{"formula": "cubic potassium hexabromoplatinate", "sg": "Fm3̄m, cubic", "xc": "r2SCAN meta-GGA", "cell volume [Å³]": 1119, "number of atoms in the cell": 36}
{"formula": "Ag5 Cl1 S2", "sg": "C2/m, monoclinic", "xc": "PET-OMat-S (machine-learned potential)", "unit cell volume [Å³]": 339.8, "number of formula units Z": 2, "volume per atom [Å³]": 21.24}
{"formula": "Mg2Co3O8", "sg": "P-1", "xc": "r2SCAN+U", "unit-cell volume (Z = 1) [Å³]": 125.8, "volume per atom [Å³]": 9.680}
{"formula": "Li1 Nb1 O6 Sr3", "sg": "R3̄c, rhombohedral", "xc": "r2SCAN meta-GGA", "unit cell volume (hexagonal axes, Z = 6) [Å³]": 929.3, "volume per atom [Å³]": 14.08}
{"formula": "CuAlC4N4", "sg": "P-43m", "xc": "MS1", "unit cell volume (Z = 1) [Å³]": 199.0, "volume per atom [Å³]": 19.90}
{"formula": "C1 Ca1 Ru1", "sg": "P4/nmm, tetragonal", "xc": "DFT (PBEsol)", "unit cell volume (Z = 2) [Å³]": 111.1, "volume per atom [Å³]": 18.52}
{"formula": "Al1 K1 S4 Si1", "sg": "P4/nbm, tetragonal", "xc": "r2SCAN meta-GGA", "unit cell volume [Å³]": 364.0, "number of formula units Z": 2, "volume per atom [Å³]": 26.00}
{"formula": "ordered Cd₀.₂₅Zn₀.₇₅Te", "sg": "R3m, rhombohedral", "xc": "DFT-LDA", "unit cell volume (hexagonal axes) [Å³]": 691.8, "number of atoms in the cell": 24, "volume per atom [Å³]": 28.82}
{"formula": "Ir1 K1 O6 Rb2", "sg": "Fm3̄m, cubic", "xc": "r2SCAN meta-GGA", "volume of the conventional unit cell [Å³]": 691.2, "number of formula units Z": 4, "volume per atom [Å³]": 17.28}
{"formula": "Li1 P1 W1", "sg": "P4/nmm, tetragonal", "xc": "r2SCAN meta-GGA", "unit cell volume [Å³]": 95.46, "number of formula units Z": 2}
{"formula": "Ga2 Ge1 Te4", "sg": "I4̄m2, tetragonal", "xc": "DFT (PBEsol)", "unit cell volume (14 atoms) [Å³]": 369.3}
{"formula": "Cd8 Hg3 Mg1 S12", "sg": "P1, triclinic", "xc": "HSEsol", "volume of the unit cell [Å³]": 587.8, "number of formula units Z": 1}
{"formula": "Al1 Ru4 Si3", "sg": "R3, rhombohedral", "xc": "r2SCAN meta-GGA", "unit cell volume (hexagonal axes, Z = 3) [Å³]": 315.4, "volume per atom [Å³]": 13.14}
{"formula": "La1 Pd5 Sn2", "sg": "Immm, orthorhombic", "xc": "r2SCAN meta-GGA", "unit cell volume [Å³]": 315.8, "number of atoms in the cell": 16}
{"formula": "Mg1 S2", "sg": "P6₃/mmc, hexagonal", "xc": "DFT (PBE)", "conventional cell volume (Z = 2) [Å³]": 125.3, "volume per atom [Å³]": 20.88}
{"formula": "Cu2 Hg1 Sn1 Te4", "sg": "Aem2, orthorhombic", "xc": "BEEF-vdW", "conventional cell volume (Z = 4) [Å³]": 1030}
{"formula": "YPd2Sn2", "sg": "I4/mmm", "xc": "r2SCAN meta-GGA", "volume of the conventional unit cell [Å³]": 219.9, "number of formula units Z": 2}
{"formula": "Li2 O4 Zn3", "sg": "I4̄3m, cubic", "xc": "r2SCAN meta-GGA", "unit cell volume [Å³]": 769.0, "number of formula units Z": 8, "volume per atom [Å³]": 10.68}
{"formula": "Pb1 Te2 Zn1", "sg": "I4/mcm, tetragonal", "xc": "DFT-LDA", "unit-cell volume [Å³]": 423.4, "number of atoms in the cell": 16}
{"formula": "Lu1 Mg3 Te4", "sg": "Cmmm, orthorhombic", "xc": "r2SCAN meta-GGA", "unit cell volume (Z = 2) [Å³]": 435.9}
{"formula": "Au2 Cd1 S4 Sn1", "sg": "Pmn2₁, orthorhombic", "xc": "PET-OMat-S (machine-learned potential)", "unit cell volume [Å³]": 423.2, "number of atoms in the cell": 16}
{"formula": "Ag2HgSiSeTe3", "sg": "Cm", "xc": "DFT (PBEsol)", "cell volume V (16 atoms) [Å³]": 464.1}
{"formula": "Pb1 S2 Se2 Si1", "sg": "C2, monoclinic", "xc": "SCAN+rVV10", "unit cell volume (Z = 2) [Å³]": 325.3}
{"formula": "Ga1 Ge2 In2 Sc1 Se6", "sg": "C2, monoclinic", "xc": "DFT (PBEsol)", "unit cell volume [Å³]": 552.5, "number of formula units Z": 2}